DFT results

Q: What does r2SCAN give for OsSrF₆ (space group No. 2)?
A: The field gradient Vzz (Sr) is 3.91 ×10²¹ V/m², the field gradient's asymmetry (Sr) is 0.13, the quadrupole coupling size (Sr) is 28.8 MHz and the highest NQR line (Sr) is 4.80 MHz.